First-principles data

| crystal | space group | theory | T_MFA [K] | Curie-Weiss temperature θCW [K] | spin-wave bandwidth [meV] | fastest spin-wave speed [km s⁻¹] | minimum spin-wave velocity [km s⁻¹] |
|---|---|---|---|---|---|---|---|
| MnMgBaTe3 | Cmcm | r2SCAN | 188 | -258 | 23 | 16 | 0.39 |